{"formula": "rutile NbO2", "sg": "P42/mnm", "xc": "PBEsol", "unit-cell volume (Z = 2) [Å³]": 69.85, "volume per atom [Å³]": 11.64}
{"formula": "Pd₅Ag₃", "sg": "Amm2", "xc": "r²SCAN", "volume of the unit cell [Å³]": 251.2, "number of formula units Z": 2}
{"formula": "SnIr2S5", "sg": "P2/m", "xc": "r2SCAN+rVV10", "volume of the conventional unit cell [Å³]": 309.9, "number of formula units Z": 2}
{"formula": "Cu3Ni4MnV16O48", "sg": "C2", "xc": "HSE06", "volume of the conventional unit cell (Z = 2) [Å³]": 1917, "volume per atom [Å³]": 13.31}
{"formula": "boron nitride", "sg": "P6̄m2", "xc": "r²SCAN", "unit cell volume (Z = 2) [Å³]": 37.20}
{"formula": "TiCo3", "sg": "I4/mmm", "xc": "CHGNet 0.3.0 (machine-learned potential)", "volume of the unit cell (Z = 2) [Å³]": 93.17}
{"formula": "Ag₂Au₅", "sg": "R3̄m", "xc": "PBEsol", "unit cell volume (hexagonal axes) [Å³]": 354.6, "number of formula units Z": 3}
{"formula": "YCuAs₂", "sg": "P4/nmm", "xc": "r²SCAN", "cell volume [Å³]": 149.8, "number of formula units Z": 2, "volume per atom [Å³]": 18.72}
{"formula": "Sr₃Pt₂Cu", "sg": "Pnma", "xc": "r²SCAN", "volume of the unit cell (Z = 4) [Å³]": 642.5, "volume per atom [Å³]": 26.77}
{"formula": "Mg₂IrZn", "sg": "Cmcm", "xc": "r²SCAN", "conventional cell volume [Å³]": 264.6, "number of formula units Z": 4}
{"formula": "Zr4Ni4LiAg", "sg": "P4/mbm", "xc": "PET-OMat-S (machine-learned potential)", "unit cell volume (Z = 2) [Å³]": 333.9, "volume per atom [Å³]": 16.70}
{"formula": "Zr₃Ru₃SiP₂", "sg": "P6̄2m", "xc": "r²SCAN", "cell volume V (Z = 1) [Å³]": 138.7, "volume per atom [Å³]": 15.41}
{"formula": "Ba2AuP", "sg": "I4/mmm", "xc": "PET-OMat-S+D3(BJ) (machine-learned potential)", "unit cell volume [Å³]": 240.0, "number of formula units Z": 2, "volume per atom [Å³]": 30.01}
{"formula": "Cu₂InAlO₄", "sg": "P3̄m1", "xc": "AM05", "volume of the conventional unit cell [Å³]": 94.38, "number of formula units Z": 1}
{"formula": "PbSi₄Ge₅", "sg": "Imm2", "xc": "PBE", "conventional cell volume (Z = 2) [Å³]": 489.3}
{"formula": "sodalite-type Mg₄P₆N₁₂S", "xc": "PBEsol", "unit cell volume [Å³]": 572.0, "number of atoms in the cell": 46, "volume per atom [Å³]": 12.44}
{"formula": "La₂Rh₄FeAs₃", "sg": "P4̄m2", "xc": "PBEsol", "unit-cell volume (10 atoms) [Å³]": 177.3}
{"formula": "ZnHgSeTe", "sg": "R3m", "xc": "Stillinger-Weber (force field)", "unit cell volume (hexagonal axes) [Å³]": 332.3, "number of atoms in the cell": 12, "volume per atom [Å³]": 27.70}
{"formula": "Al2B3P4As", "sg": "R3m", "xc": "r²SCAN", "conventional cell volume (hexagonal axes, 30 atoms) [Å³]": 464.4}
{"formula": "SrMnGe", "sg": "P4/nmm", "xc": "r2SCAN+rVV10", "volume of the conventional unit cell (Z = 2) [Å³]": 142.3}
{"formula": "TaRuCoAl", "sg": "P4mm", "xc": "LDA", "cell volume V [Å³]": 53.20, "number of atoms in the cell": 4}
{"formula": "InSn", "sg": "I4̄m2", "xc": "PET-OMAD-S (machine-learned potential)", "cell volume V [Å³]": 105.4, "number of formula units Z": 2}
{"formula": "TiTaCr4", "sg": "F-43m", "xc": "PBEsol", "unit cell volume [Å³]": 317.1, "number of formula units Z": 4}
{"formula": "ordered Pd₅Se₀.₅S₃.₅", "sg": "P1", "xc": "r²SCAN", "unit cell volume [Å³]": 307.4, "number of atoms in the cell": 18}
{"formula": "orthorhombic tridymite (SiO2)", "sg": "C2221", "xc": "non-SCC DFTB (tight binding)", "unit cell volume (Z = 8) [Å³]": 333.8}
{"formula": "W3N2", "sg": "R-3m", "xc": "vdW-DF-cx", "unit cell volume (hexagonal axes) [Å³]": 168.2, "number of atoms in the cell": 15}
{"formula": "aluminum fluoride", "sg": "Pm3̄m", "xc": "PBEsol", "unit-cell volume [Å³]": 46.97, "number of atoms in the cell": 4}
{"formula": "Ag2Al2SeS3", "sg": "C2", "xc": "HISS", "cell volume [Å³]": 352.0, "number of formula units Z": 2, "volume per atom [Å³]": 22.00}
{"formula": "LuRu₂GaC", "sg": "Cmcm", "xc": "HSE06", "unit cell volume [Å³]": 296.1, "number of atoms in the cell": 20, "volume per atom [Å³]": 14.81}
{"formula": "InAl2N3", "sg": "Amm2", "xc": "PBEsol", "cell volume (Z = 4) [Å³]": 278.6}
{"formula": "KAgCu₂Br₄", "sg": "I222", "xc": "PET-OMat-S (machine-learned potential)", "cell volume (16 atoms) [Å³]": 489.4, "volume per atom [Å³]": 30.58}
{"formula": "Mn2CoGe", "sg": "F-43m", "xc": "LDA", "cell volume (Z = 4) [Å³]": 174.5}